{"compound": "SnAuNi2", "space_group": "#63", "method": "r2SCAN", "computed E_gap [eV]": 0.0}
{"compound": "TiPtCuAl", "space_group": "F-43m", "method": "HSE06", "computed E_gap [eV]": 0.0}
{"compound": "(10-10) AlCo3Nb2 surface", "space_group": "#194", "system": "12.6 Å thin film", "method": "r2SCAN", "computed E_gap [eV]": 0.0}
{"compound": "Zn2Nb", "space_group": "#191", "method": "HISS+SOC", "computed E_gap [eV]": 0.0}